Computed values

1. Fe₅Pt in R3̄m, (112̄0)-oriented surface, film thickness 7.7 Å: MACE-MPA-0 (machine-learned potential) (remark: not the ground state) surface formation energy 0.60 J/m²